Computed values

orthorhombic Sc₃S (No. 63) | DFT (r2SCAN) | mean Bader charge (S): -1.81 e
monoclinic Ba₆PSe₂Cl₃ (No. 12) | r2SCAN+rVV10 | mean Bader charge (Ba): 1.31 e | mean Bader charge (P): -1.98 e | mean Bader charge (Se): -1.52 e | mean Bader charge (Cl): -0.94 e
monoclinic CoFe₂ (No. 12) | DFT (r2SCAN) | mean Bader charge (Fe): 0.10 e | mean Bader charge (Co): -0.19 e
Y2TaRu5Si2 (P4/mbm) | DFT (r2SCAN) | mean Bader charge (Y): 1.68 e | mean Bader charge (Ta): 1.24 e | mean Bader charge (Ru): -1.10 e | mean Bader charge (Si): 0.45 e
orthorhombic Pd₆Y₅ (No. 65) | DFT (r2SCAN) | mean Bader charge (Y): 1.69 e | mean Bader charge (Pd): -1.41 e
orthorhombic Pt₅RhNi₂ (No. 55) | DFT (r2SCAN) | mean Bader charge (Ni): 0.51 e | mean Bader charge (Rh): 0.13 e | mean Bader charge (Pt): -0.23 e
tetragonal Mn₂SrC₂ (No. 139) | DFT (r2SCAN) | mean Bader charge (Sr): 1.41 e | mean Bader charge (Mn): 0.84 e | mean Bader charge (C): -1.55 e
orthorhombic ZnCu₁₄Pt (No. 38) | DFT (r2SCAN) | mean Bader charge (Pt): -0.81 e | mean Bader charge (Cu): 0.03 e | mean Bader charge (Zn): 0.37 e
monoclinic C₄H₆O₆ (tartaric acid) (No. 4) | r2SCAN+rVV10 | mean Bader charge (C): 1.13 e | mean Bader charge (H): 0.47 e | mean Bader charge (O): -1.22 e
orthorhombic In₃Cu (No. 62) | DFT (r2SCAN) | mean Bader charge (Cu): -0.41 e | mean Bader charge (In): 0.14 e
monoclinic Pd₃Mg₂ (No. 12) | DFT (r2SCAN) | mean Bader charge (Mg): 1.59 e | mean Bader charge (Pd): -1.06 e
monoclinic UK₂I₂Cl₄ (No. 12) | r2SCAN+U | mean Bader charge (K): 0.88 e | mean Bader charge (U): 2.31 e | mean Bader charge (I): -0.64 e | mean Bader charge (Cl): -0.70 e